PBEsol+DMFT predicts that Co2In2Ge (P-3m1, no. 164) has a linear specific heat coefficient γ of 11.590 mJ/(mol K²).
r2SCAN gives Rh5CuIn4 (P4/mmm, no. 123) an E_above_hull of 24 meV/atom, a cohesion energy of 4.47 eV atom⁻¹, a density of states at the Fermi level of 0.39 per eV per atom, an unrenormalised electronic heat capacity coefficient of 9.3 mJ/(mol K²) and a calculated density of 10.97 g/cm3.
r2SCAN+rVV10 predicts that FeOs2O8 (P-3, no. 147) has an E_above_hull of 164 meV/atom, a cohesion energy of 5.14 eV atom⁻¹, a density of states at the Fermi level of 0.45 per eV per atom, an unrenormalised electronic heat capacity coefficient of 11.8 mJ/(mol K²), a calculated density of 5.85 g/cm3 and a formation energy with SOC of -1.062 eV atom⁻¹.
r2SCAN gives SrAg5Sn7 (Imm2, no. 44) an E_above_hull of 128 meV/atom, a cohesion energy of 3.02 eV atom⁻¹, a density of states at the Fermi level of 0.36 per eV per atom, an unrenormalised electronic heat capacity coefficient of 10.9 mJ/(mol K²), a calculated density of 7.77 g/cm3 and a formation energy with SOC of -0.016 eV atom⁻¹.
r2SCAN gives HfZrO4 (Cmmm) a S_vib(50 K) of 7.2 J/(mol K), a S_vib(100 K) of 28.8 J/(mol K), a S_vib(200 K) of 76.2 J/(mol K), a S_vib(298 K) of 118.2 J/(mol K), a S_vib(600 K) of 208.2 J/(mol K) and a S_vib(1000 K) of 281.4 J/(mol K).
r2SCAN predicts that TaRuB (Pbam, no. 55) has an E_above_hull of 0.0 meV/atom, a cohesion energy of 7.50 eV atom⁻¹, a density of states at the Fermi level of 0.51 per eV per atom, an unrenormalised electronic heat capacity coefficient of 3.60 mJ/(mol K²), a calculated density of 13.43 g/cm3 and a formation energy with SOC of -0.686 eV atom⁻¹.
r2SCAN predicts that Nb5Pt3 (Cmmm, no. 65) has an E_above_hull of 75 meV/atom, a cohesion energy of 6.66 eV atom⁻¹, a density of states at the Fermi level of 0.70 per eV per atom, an unrenormalised electronic heat capacity coefficient of 13.12 mJ/(mol K²), a calculated density of 12.97 g/cm3 and a formation energy with SOC of -0.504 eV atom⁻¹.
r2SCAN gives TmBi2O4I (P4/mmm, no. 123) a constant-volume heat capacity at 50 K of 56.0 J/(mol K), a constant-volume heat capacity at 100 K of 99.2 J/(mol K), a constant-volume heat capacity at 200 K of 148.8 J/(mol K), a constant-volume heat capacity at 298 K of 171.2 J/(mol K), a constant-volume heat capacity at 600 K of 191.2 J/(mol K) and a constant-volume heat capacity at 1000 K of 196.8 J/(mol K).